First-principles data

Formula, Symmetry, Functional, Result
MgO8Ti3Zn2, C2/m, r2SCAN+U, C46 12.1 GPa
AsLa6P3S2, C2/m, r2SCAN+rVV10, C44 77.2 GPa; C55 39.7 GPa; C66 35.2 GPa; C15 19.6 GPa; C25 -10.3 GPa; C35 -8.3 GPa
β-BiCsS2, P21/c, r2SCAN+rVV10, C46 1.4 GPa
N4SnSr4, P-1, r²SCAN, C45 -9.3 GPa; C46 3.4 GPa; C56 3.4 GPa
BaGe3Se4, Pm, r2SCAN+rVV10, C11 44.6 GPa; C12 26.9 GPa; C13 20.9 GPa; C22 68.1 GPa; C23 17.6 GPa; C33 60.2 GPa
Au4In2Sn3Zn, P3m1, r²SCAN, C11 102 GPa; C12 74.2 GPa; C13 57.4 GPa; C33 142 GPa
CoO12S3Ti, Cc, r2SCAN+U, C11 95.6 GPa; C12 28.3 GPa; C13 78.2 GPa; C22 91.5 GPa; C23 72.7 GPa; C33 136 GPa
F3IO, P212121, r2SCAN+rVV10, C11 25.0 GPa; C12 9.5 GPa; C13 11.1 GPa; C22 33.8 GPa; C23 16.6 GPa; C33 35.7 GPa
Sr3ZnIrO6, C2/c, r²SCAN, C46 -4.3 GPa
F4MgMn, C2/c, r2SCAN+U, C44 42.5 GPa; C55 54.3 GPa; C66 30.8 GPa; C15 -1.3 GPa; C25 -0.2 GPa; C35 -0.8 GPa
AuLa4O7, C2/m, r²SCAN, C11 249 GPa; C12 124 GPa; C13 79.8 GPa; C22 239 GPa; C23 57.8 GPa; C33 135 GPa
Ge6N8Sr, Imm2, r²SCAN, C44 56.3 GPa; C55 81.3 GPa; C66 60.3 GPa
Y5TaN6, C2/m, r²SCAN, C44 145 GPa; C55 147 GPa; C66 140 GPa; C15 -8.2 GPa; C25 7.5 GPa; C35 -0.3 GPa
N2SnSr2, Cmce, r²SCAN, C11 122 GPa; C12 38.1 GPa; C13 37.9 GPa; C22 133 GPa; C23 33.7 GPa; C33 113 GPa
B2 PdBe, Pm-3m, r²SCAN, C11 190 GPa; C12 189 GPa; C44 86.6 GPa
ternary skutterudite Ge3Ir2S3, -, r²SCAN, C15 0.0 GPa
Au2SCl2, P-1, r2SCAN+rVV10, C45 -2.8 GPa; C46 0.4 GPa; C56 -4.5 GPa
Cu2MgY2, Cmmm, r²SCAN, C44 14.4 GPa; C55 30.1 GPa; C66 42.5 GPa
Na2S3U, C2/m, r²SCAN, C44 23.1 GPa; C55 23.0 GPa; C66 28.2 GPa; C15 -1.6 GPa; C25 3.7 GPa; C35 1.1 GPa
FeMn2MoO6, P1, r2SCAN+U, C24 7.9 GPa; C25 -8.5 GPa; C26 -10.2 GPa; C34 -0.6 GPa; C35 -15.0 GPa; C36 -9.3 GPa
Al11Y3, Immm, r²SCAN, C11 123 GPa; C12 57.3 GPa; C13 62.9 GPa; C22 133 GPa; C23 60.1 GPa; C33 116 GPa
La3Pt2Si3, Cmcm, r²SCAN, C11 168 GPa; C12 64.4 GPa; C13 61.4 GPa; C22 135 GPa; C23 56.9 GPa; C33 136 GPa
Ge4La2NiZn, Amm2, r²SCAN, C44 59.3 GPa; C55 58.9 GPa; C66 50.4 GPa
Ni17S18, R-3m, r²SCAN, C11 181 GPa; C12 81.0 GPa; C13 74.2 GPa; C33 158 GPa; C44 30.5 GPa; C14 0.4 GPa
CaRh2YZn, Imm2, r²SCAN, C44 22.5 GPa; C55 35.4 GPa; C66 44.9 GPa
I2MnO6, P21, r2SCAN and HSE06, C46 0.1 GPa
AgCoF6, P-1, r2SCAN+U+rVV10, C44 28.9 GPa; C55 43.6 GPa; C66 24.8 GPa; C14 15.7 GPa; C15 -5.6 GPa; C16 6.3 GPa
CuSc6Sn2, P-62m, r²SCAN, C11 136 GPa; C12 35.4 GPa; C13 66.0 GPa; C33 72.7 GPa; C44 54.4 GPa
La3O11TaTi2, Pmc21, r²SCAN, C44 49.0 GPa; C55 114 GPa; C66 67.0 GPa
C12H8Br2CoN4, P-1, r2SCAN+rVV10, C44 5.2 GPa; C55 1.9 GPa; C66 1.6 GPa; C14 -0.3 GPa; C15 -1.9 GPa; C16 0.0 GPa
Ba4InNbO8, Cmmm, r²SCAN, C11 184 GPa; C12 75.0 GPa; C13 65.2 GPa; C22 189 GPa; C23 76.0 GPa; C33 184 GPa
Bi3RhTe, P21/m, r2SCAN+rVV10, C46 -4.7 GPa